Computed values

We ran r²SCAN on CaZnAsH (R3̄m) and found that its unit cell volume (hexagonal axes) is 428.2 Å³ and its number of formula units Z is 6.
When β-MoB (Cmcm) is calculated with r²SCAN, the unit cell volume (8 atoms) is 82.65 Å³.
When Mn₇Ni₈Be (Pm3̄m) is calculated with r²SCAN, the unit cell volume is 192.2 Å³ and the number of atoms in the cell is 16.
We ran GGA-PBEsol on CdS (Cmc2₁) and found that its unit cell volume (8 atoms) is 198.6 Å³.
We ran r2SCAN+D3(BJ)-ATM on Sc₂SeS₂ (Pm) and found that its unit cell volume is 225.4 Å³ and its number of formula units Z is 2.
We ran r²SCAN on NbRuB (P6̄2m) and found that its unit cell volume is 110.2 Å³ and its number of atoms in the cell is 9.
When palmierite-type Sr₃V₂O₈ is calculated with r2SCAN+SOC, the unit cell volume (hexagonal axes) is 548.2 Å³ and the number of formula units Z is 3.
We ran GGA-PBE on Zr₃Mg (Pm3̄m) and found that its unit cell volume is 89.68 Å³ and its number of formula units Z is 1.
When TiMo₇ (P4/mmm) is calculated with SevenNet-l3i5 (machine-learned potential), the unit cell volume (8 atoms) is 127.0 Å³ and the volume per atom is 15.88 Å³.
When IrAl₅ (R3̄c) is calculated with GGA-PBEsol, the unit cell volume (hexagonal axes) is 536.7 Å³ and the number of formula units Z is 6.
When Sc8P4Se3S (Fmm2) is calculated with r²SCAN, the unit cell volume (64 atoms) is 1234 Å³ and the volume per atom is 19.28 Å³.
We ran HSE on TaNb5 (F-43m) and found that its unit cell volume (24 atoms) is 442.5 Å³ and its volume per atom is 18.44 Å³.
When Rb₃NaLiI₅ (Imm2) is calculated with HSE, the unit cell volume is 820.1 Å³ and the number of atoms in the cell is 20.
We ran GGA-PBEsol on MgSnS₂ (Pmm2) and found that its unit cell volume is 251.1 Å³ and its number of atoms in the cell is 12.
We ran rVV10 on ordered W₀.₂₅Mo₀.₇₅S₂ (P6̄m2) and found that its unit cell volume (12 atoms) is 222.3 Å³.
When In₂AlSb₃ (C222) is calculated with GGA-PBEsol, the unit cell volume is 785.4 Å³, the number of formula units Z is 4 and the volume per atom is 32.73 Å³.